formula & space group & functional & DOS(E_F) [per eV per atom] \\
\hline
Zn5Ga2 & Ibam, No. 72 & DFT (r2SCAN) & 0.27 \\